DFT results

## ZrGa2 (Imma, no. 74)
DFT-r2SCAN results
unit-cell volume: 209.0 Å³
number of atoms in the cell: 12

## MgPtZn (Amm2, no. 38)
BLYP results
cell volume V: 195.5 Å³
number of atoms in the cell: 12

## Zn2InSb2 (P-3m1)
DFT-PBEsol results
unit-cell volume (5 atoms): 121.5 Å³

## NbBeAlH8 (P-42m, no. 111)
DFT-r2SCAN results
cell volume V: 96.58 Å³
number of formula units Z: 1

## W3PN2 (R32, no. 155)
DFT-PBEsol results
volume of the conventional unit cell (hexagonal axes, Z = 3): 211.5 Å³

## Y5PdAg4 (P4/mmm, no. 123)
DFT-r2SCAN results
unit-cell volume: 233.2 Å³
number of formula units Z: 1

## CaZn2P2 (P-3m1)
DFT-PBEsol results
volume of the conventional unit cell: 92.46 Å³
number of formula units Z: 1
volume per atom: 18.49 Å³

## UIr2 (Fd-3m, no. 227)
PET-OMat-S (machine-learned potential) results
conventional cell volume (Z = 8): 425.8 Å³

## KTl2 (Fd-3m, no. 227)
DFT-r2SCAN results
conventional cell volume: 808.1 Å³
number of atoms in the cell: 24

## MgCdGe2As4 (I-4, no. 82)
SCAN results
conventional cell volume: 396.8 Å³
number of atoms in the cell: 16
volume per atom: 24.80 Å³

## Pb6S5Se (P-3m1, no. 164)
PET-OMat-S (machine-learned potential) results
volume of the conventional unit cell (Z = 1): 330.4 Å³

## Ba2ZrPbO6 (Fm-3m, no. 225)
DFT-PBEsol results
volume of the conventional unit cell (Z = 4): 606.7 Å³
volume per atom: 15.17 Å³

## P4O7S (P-1, no. 2)
DFT-r2SCAN results
unit-cell volume: 401.0 Å³
number of formula units Z: 2

## MnSn (P6/mmm, no. 191)
DFT-PBEsol results
volume of the conventional unit cell (Z = 3): 107.4 Å³
volume per atom: 17.91 Å³

## Pt
DFT-PBEsol results
unit-cell volume (4 atoms): 60.14 Å³

## Cd2GeS4 (I-4, no. 82)
HSE06+D3 results
volume of the conventional unit cell (Z = 2): 317.4 Å³
volume per atom: 22.67 Å³

## Ga2O3 (R3m, no. 160)
SCAN+rVV10 results
cell volume V (hexagonal axes): 152.5 Å³
number of atoms in the cell: 15
volume per atom: 10.17 Å³

## In2PBi (P3m1, no. 156)
BEEF-vdW results
unit cell volume: 403.6 Å³
number of formula units Z: 3
volume per atom: 33.63 Å³

## Mg6SiGe3 (Amm2, no. 38)
DFT-r2SCAN results
unit cell volume: 391.0 Å³
number of atoms in the cell: 20

## Nb4ZnGaC2 (P-6m2, no. 187)
SevenNet-0 (machine-learned potential) results
volume of the unit cell (Z = 1): 118.5 Å³
volume per atom: 14.82 Å³

## Tl2PdHgF6 (C2/m, no. 12)
DFT-r2SCAN results
conventional cell volume (20 atoms): 350.4 Å³
volume per atom: 17.52 Å³

## Co8Pt (I4/mmm, no. 139)
DFT-r2SCAN results
conventional cell volume: 205.7 Å³
number of atoms in the cell: 18

## Rb2Ca(CO3)2 (R-3m, no. 166)
DFT-r2SCAN results
volume of the unit cell (hexagonal axes, Z = 3): 483.4 Å³

## SiSe2 (P6322)
MACE-MPA-0 (machine-learned potential) results
cell volume: 421.8 Å³
number of atoms in the cell: 12
volume per atom: 35.15 Å³

## t-HfO2
revPBE results
unit cell volume: 69.34 Å³
number of atoms in the cell: 6
volume per atom: 11.56 Å³

## CrRu5Al4 (P4/mmm)
PET-OMat-S (machine-learned potential) results
cell volume (10 atoms): 134.4 Å³

## Ba2CoCl6 (P2_1/c, no. 14)
r2SCAN+U+rVV10 results
cell volume (36 atoms): 932.4 Å³

## chalcopyrite CuInS2 (I-42d)
DFT (LDA) results
unit cell volume (Z = 4): 321.4 Å³
volume per atom: 20.09 Å³

## Na2PtC2 (P-3m1, no. 164)
DFT-PBE results
cell volume: 94.00 Å³
number of formula units Z: 1

## Hf4GaS8 (F-43m)
DFT-PBEsol results
unit cell volume (Z = 4): 1078 Å³
volume per atom: 20.74 Å³

## Mg3CdTe2S2 (Cmm2)
rSCAN results
unit cell volume: 451.4 Å³
number of formula units Z: 2

## LaBeO (Cmcm, no. 63)
vdW-DF3-opt2 results
conventional cell volume: 181.3 Å³
number of atoms in the cell: 12